Simulation summary

At the r2SCAN+rVV10 shifted to the HSE06 gap level, Rb4PtP2 (space group R-3m) shows an ordinary refractive index at 589 nm of 2.05 and a refractive index for 589 nm light polarised parallel to the c-axis of 7.78.
According to r2SCAN meta-GGA, orthorhombic GaZnCa (space group Pnma) has a single-crystal elastic constant C44 of 57.3 GPa, a single-crystal elastic constant C55 of 36.4 GPa and a single-crystal elastic constant C66 of 33.4 GPa.
At the r2SCAN meta-GGA level, LiRhPb2 (space group Cmcm) shows an E_f of -0.18 eV per atom.
At the CCSD(T) embedded in RPA+ level, Ca migration by the interstitial mechanism in AlN (wurtzite, charge +2) (remark: this method missed its lab check) shows a hopping barrier within the (0 0 1) plane of 0.78 eV.
At the r2SCAN+rVV10 level, rhombohedral SmNa₃Br₆ (space group R3̄) shows a shortest Sm–Br bond length of 2.85 Å and a shortest Na–Br bond length of 2.88 Å.
According to r2SCAN+rVV10, rhombohedral TiBi₃K₃S₈ (space group R3̄m) has an average QTAIM charge of K of 0.81 e, an average QTAIM charge of Bi of 1.39 e, an average QTAIM charge of Ti of 1.90 e and an average QTAIM charge of S of -1.06 e.
At the r2SCAN meta-GGA level, ScPtZn3 (space group P21/m) shows an average QTAIM charge of Sc of 1.63 e, an average QTAIM charge of Pt of -1.41 e and an average QTAIM charge of Zn of -0.07 e.
In the lab, InAgS2 (I-42d) shows a band gap of 1.87 eV (tetragonal chalcopyrite). At the HSE06+D3 level, chalcopyrite InAgS₂ shows a theoretical band-gap energy of 1.56 eV.